{"compound": "orthorhombic-I HfO2", "space_group": "Pbca", "method": "DFT-r2SCAN", "coefficient of thermal expansion (CTE) in the a direction at 300 K [ppm/K]": 6.1, "coefficient of linear thermal expansion (CLTE) parallel to b at 300 K [ppm/K]": 6.1, "linear thermal expansion coefficient along the c axis at 300 K [ppm/K]": 5.0, "measured": "HfO2 (monoclinic, P21/c): linear thermal expansion coefficient = 6.5 10⁻⁶/K (273 to 673 K); HfO2 (monoclinic, baddeleyite type, P21/c): linear thermal expansion coefficient = 5.85 10⁻⁶/K"}